Simulation summary

According to PBE+U, NiB2O4 (C2/c) has a volume of the conventional unit cell (Z = 4) of 223.4 Å³. At the SevenNet-0 (machine-learned potential) level, Cs2Ti2O5 (C2/m) shows a volume of the conventional unit cell (18 atoms) of 337.7 Å³ and a volume per atom of 18.76 Å³.